Simulation summary

| formula | space group | system | method | remark | result | measured |
|---|---|---|---|---|---|---|
| Ba4 Fe3 Hf1 O12 | #160 | - | r2SCAN | - | density 6.74 g/cm³; energy above competing phases 20 meV/atom; cohesive energy 5.72 eV/atom | - |
| Cs4SnTeS3 | Cc | - | LDA | - | mean electron effective mass 0.42 m_e | - |
| Li1 Mo1 O6 P1 | #1 | - | r2SCAN | - | calculated least direct gap 2.61 eV | - |
| B1 Cl3 O3 Y2 | #189 | - | r2SCANh | - | formation energy -2.84 eV/atom | - |
| Ba1 Ge1 Hg1 | #187 | - | r2SCAN | - | net magnetic moment 0.00 μB/atom | - |
| Ge1 N2 Zn1 | #166 | biaxially strained by +0.5% in the (0001) plane | PBEsol | - | bulk modulus 209 GPa | - |
| Cr1 F1 O1 | #59 | - | r2SCAN+U+rVV10 | - | calculated least direct gap 2.44 eV | - |
| K1 Rb1 Se1 | #62 | - | r2SCAN+rVV10 | - | density 3.21 g/cm³; energy above competing phases -23 meV/atom; cohesive energy 2.79 eV/atom | - |
| MgCdS2 | R-3m | -1.6% uniaxial strain along [11-20] | PBE | - | static dielectric constant 24.3 | - |
| Al3 S2 | #155 | - | PBE | - | density of states within about 0.2 eV of the Fermi level 0.371 states/eV per atom | - |
| Mn1 O4 Sn1 | #18 | - | r2SCAN+U | - | formation energy -1.83 eV/atom | - |
| B2 Lu1 Os1 | #62 | - | r2SCAN | - | formation energy -0.69 eV/atom | - |
| Si | #12 | uniaxially strained by +3.6% along [100] | optB88-vdW | - | hole mass (harmonic mean over directions) 0.256 m_e | unstrained Si (phase not stated): hole mass 0.16 m_e (lowest hole mass) |
| Br1 Cl1 Pt1 | - | sheet | LDA | doubtful | work function 5.49 eV | - |
| Cl6 Mn1 Ti2 | #12 | - | r2SCAN+U+rVV10 | - | net magnetic moment 0.00 μB/atom | - |
| Mg1 Se2 Zn1 | #156 | biaxially strained by +1.6% in the (0001) plane | PBE0@PBE | - | calculated band gap 3.21 eV | - |